{"compound": "IrRh4Sr2Sb3", "space_group": "P-4m2", "method": "r2SCAN", "states at the Fermi level [per eV per atom]": 0.54}
{"compound": "rubidium thiobarbiturate", "space_group": "C2/m", "method": "r2SCAN + SOC", "valence spin splitting [meV]": 0.00, "valence spin splitting coefficient α [eV Å]": 0.00, "conduction spin splitting [meV]": 0.00, "conduction spin splitting coefficient α [eV Å]": 0.00}
{"compound": "Ti5GaSi2", "space_group": "I4/mcm", "system": "neutral Ti vacancy (11-fold site), 32-atom cell", "method": "HSEsol", "density of states within about 0.4 eV of the Fermi level [states/eV per atom]": 0.769}
{"compound": "NdLi3Sb2", "space_group": "P-3m1", "method": "HSE06", "undoped Seebeck coefficient (300 K) [μV/K]": -16, "undoped Seebeck coefficient (600 K) [μV/K]": -15, "undoped Seebeck coefficient (900 K) [μV/K]": -11}
{"compound": "Co3LaSi2", "space_group": "Imma", "method": "r2SCAN", "resistivity times mean free path along worst axis [×10⁻¹⁶ Ω m²]": 43.5}
{"compound": "Ni2LaP2(103) surface", "space_group": "I4/mmm", "system": "slab: large", "method": "learned potential, on a structure that it relaxed and DFT didn't", "adsorption energy of C by a learned potential, on a structure that it relaxed and DFT didn't [eV]": 3.64, "adsorption energy of O by a learned potential, on a structure that it relaxed and DFT didn't [eV]": -0.88, "adsorption energy of C less that of O by a learned potential, on a structure that it relaxed and DFT didn't [eV]": 4.516}
{"compound": "Ga2Mo3VC2", "space_group": "P3m1", "method": "r2SCAN + SOC", "orbital moments (spins along c, V) [μB]": 0.003, "orbital moments (spins along a, V) [μB]": 0.005}
{"compound": "Cr4FeLiS8(100) surface", "space_group": "P-1", "method": "r2SCAN", "surface energy [J/m²]": 0.5}